Calculated properties

Mg4Pt3Cd [P4/mmm, tetragonal]
functional: r2SCAN
unit-cell volume (Z = 1): 131.9 Å³

La2O2(SO4) [C2/c]
functional: r2SCAN
unit cell volume (Z = 4): 495.7 Å³

Nb2Ru [I4/mcm]
functional: r2SCAN+rVV10
conventional cell volume: 205.2 Å³
number of formula units Z: 4

Sr3Co4Ge4 [I-43m, cubic]
functional: r2SCAN
unit cell volume (22 atoms): 421.1 Å³

Li2Ba2AsBi [P-6m2, hexagonal]
functional: PBEsol
unit cell volume: 175.1 Å³
number of atoms in the cell: 6

Ca2Ni7 [R-3m, rhombohedral]
functional: r2SCAN
conventional cell volume (hexagonal axes): 751.7 Å³
number of formula units Z: 6

LaAlSn [P-6m2, hexagonal]
functional: AM05+SOC
unit cell volume (3 atoms): 77.20 Å³

eulytite (bismuth orthosilicate)
functional: optB86b-vdW
unit cell volume: 1097 Å³
number of formula units Z: 4

C6H22Br4N2Sn [P-1, triclinic]
functional: PET-MAD-S 1.6+D3(BJ) (machine-learned potential)
cell volume: 396.1 Å³
number of formula units Z: 1

Sr2Ag2ZrS5 [C2/m, monoclinic]
functional: HSE06
volume of the unit cell (Z = 2): 451.5 Å³

In3GaSe4 [Pm, monoclinic]
functional: r2SCAN+D3(BJ)
unit cell volume: 225.7 Å³
number of formula units Z: 1

GeZn5O6 [P3m1, trigonal]
functional: PBE
volume of the conventional unit cell (Z = 1): 156.6 Å³